1. GeO₃Y (#12): DFT-r2SCAN volume of the unit cell 291.0 Å³, number of atoms in the cell 20, volume per atom 14.55 Å³
2. Bi₂O₈TiW (#5): DFT-PBE unit cell volume (24 atoms) 319.1 Å³
3. Ag₃Cr₃SSe₂Te₃ (#8): PET-OMat-S (machine-learned potential) cell volume 554.1 Å³, number of atoms in the cell 24
4. Fe₄₈Sn₁₅Zn (#42): DFT-r2SCAN unit cell volume (Z = 4) 3597 Å³
5. IrScYZn (#216): PBEsol+SOC unit cell volume 299.1 Å³, number of atoms in the cell 16, volume per atom 18.70 Å³
6. Cu₂F₄O₂Ru (#12): DFT-PBEsol unit-cell volume 246.6 Å³, number of formula units Z 2, volume per atom 13.70 Å³
7. CsKMg2F6 (Fm-3m): DFT-HSE06 unit-cell volume 559.2 Å³, number of formula units Z 4
8. thallium gallium diselenide (TlGaSe₂) (#9): r²SCAN+rVV10 unit cell volume (Z = 16) 1774 Å³
9. chalcopyrite CuTe₂Tl: r²SCAN+rVV10 cell volume 493.6 Å³, number of formula units Z 4
10. OsPd₅ (#65): r²SCAN+rVV10 conventional cell volume 174.1 Å³, number of formula units Z 2
11. IrMo₂Ni (#25): DFT-r2SCAN conventional cell volume 55.76 Å³, number of formula units Z 1, volume per atom 13.94 Å³
12. KSb5S8 (Pc): r²SCAN+D3 volume of the unit cell 1443 Å³, number of atoms in the cell 56
13. MgCdHgS3 (P3m1): PBE+D3(BJ) cell volume 146.4 Å³, number of formula units Z 1
14. AlInPSb (#9): DFT-PBEsol volume of the unit cell 428.3 Å³, number of formula units Z 4, volume per atom 26.77 Å³
15. CHf₂S MAX phase (#194): DFT-r2SCAN unit-cell volume 118.7 Å³, number of atoms in the cell 8, volume per atom 14.84 Å³
16. Br₆K₂LiRh (#164): r²SCAN+rVV10 unit cell volume 282.6 Å³, number of atoms in the cell 10
17. HfNTi (#31): PET-OMat-S (machine-learned potential) conventional cell volume 84.08 Å³, number of formula units Z 2
18. CaCd₄Cl₁₀ (#166): r²SCAN+rVV10 conventional cell volume (hexagonal axes) 1133 Å³, number of formula units Z 3, volume per atom 25.17 Å³
19. SrCa5S6 (C2/m): DFT-r2SCAN unit cell volume 572.6 Å³, number of formula units Z 2
20. AlN₃Ti₄ (#194): DFT-r2SCAN volume of the conventional unit cell 180.0 Å³, number of atoms in the cell 16
21. AgCl₅FSnTl (#1): optB88-vdW cell volume V 242.8 Å³, number of atoms in the cell 9
22. Cd₂S₇SeZn₆ (#8): Stillinger-Weber (force field) volume of the unit cell 686.1 Å³, number of atoms in the cell 32
23. AgIn4Ga5 (C2): DFT-r2SCAN volume of the unit cell (Z = 2) 430.2 Å³
24. CdHfN₂ (#166): DFT-r2SCAN cell volume (hexagonal axes) 152.1 Å³, number of formula units Z 3
25. monoclinic tungsten diphosphide: MACE-MPA-0 (machine-learned potential) volume of the conventional unit cell (Z = 4) 178.7 Å³
26. CaF₆Zn₂ (#12): DFT-r2SCAN unit cell volume (Z = 2) 243.7 Å³, volume per atom 13.54 Å³
27. Fe₂Mn₃Ni (#12): DFT-PBEsol (remark: not the ground state; doubtful) unit cell volume 123.6 Å³, number of atoms in the cell 12
28. Al₇Ir₈Mg (#123): DFT-r2SCAN conventional cell volume 216.2 Å³, number of atoms in the cell 16
29. PbPt₂Y (#194): DFT-r2SCAN unit cell volume 168.4 Å³, number of formula units Z 2, volume per atom 21.05 Å³
30. NaMgBi (Pbca): DFT-r2SCAN cell volume 669.4 Å³, number of atoms in the cell 24
31. elpasolite Cl₆Cs₂KTb: PET-OMat-S (machine-learned potential) cell volume V 1466 Å³, number of atoms in the cell 40
32. AsIn₂P (#156): PET-OMat-S (machine-learned potential) cell volume (4 atoms) 112.1 Å³